Calculated properties

With r2SCAN+rVV10, we obtain for C2H8CdN4O8Re2S2 (P-1) a conventional cell volume of 657.2 Å³, a number of atoms in the cell of 54 and a volume per atom of 12.17 Å³. Calculations on the Na-Ag-Bi compound NaAg2Bi (P6/mmm) with r2SCAN yield a volume of the conventional unit cell (Z = 1) of 135.2 Å³. Calculations on wurtzite cadmium selenide with HSE06 yield a unit cell volume (Z = 2) of 116.1 Å³. With HSEsol+SOC, we obtain for iridium monosilicide (IrSi) (P4/nmm) a unit cell volume (Z = 2) of 53.75 Å³ and a volume per atom of 13.44 Å³. Calculations on aluminum bismuth telluride (AlBiTe) (Pnma) with PET-OMat-S (machine-learned potential) (remark: doubtful: it relaxed to a cell whose proportions differ from the given one's by over 8%) yield a unit cell volume (Z = 4) of 405.4 Å³. Calculations on rubidium lead iodide (RbPb2I5) (I4/mcm) with PBEsol yield a unit-cell volume of 1212 Å³, a number of formula units Z of 4 and a volume per atom of 37.89 Å³. With r2SCAN, we obtain for zirconium(IV) nitride (Zr3N4) (R-3m) a unit cell volume (hexagonal axes) of 259.1 Å³ and a number of formula units Z of 3. With PBEsol, we obtain for TaTi2C2N (P-3m1) a unit-cell volume of 60.56 Å³ and a number of formula units Z of 1. With vdW-DF-cx, we obtain for yttrium aluminum chloride (YAlCl6) (C2) a volume of the conventional unit cell (Z = 2) of 419.2 Å³. With PBEsol, we obtain for Al2B3P4As (R3m) a unit-cell volume (hexagonal axes, Z = 3) of 459.3 Å³. With PBE, we obtain for Sc2Ti3B4N3 (P-3m1) a cell volume (Z = 1) of 115.7 Å³. With r2SCAN, we obtain for Ag3InGeO5 (Cmcm) a unit cell volume of 1087 Å³ and a number of formula units Z of 8. With WC, we obtain for InGaScAlS6 (R3) a conventional cell volume (hexagonal axes) of 590.0 Å³ and a number of atoms in the cell of 30. Calculations on strontium cobalt nitride (Sr2CoN) (I4/mcm) with PBEsol yield a unit cell volume of 379.8 Å³ and a number of formula units Z of 4. With PBE, we obtain for NaLiO (F-43m) a cell volume of 141.3 Å³ and a number of atoms in the cell of 12. Calculations on titanium mononitride (TiN) with MACE-MPA-0 (machine-learned potential) yield a unit-cell volume of 76.22 Å³ and a number of formula units Z of 4.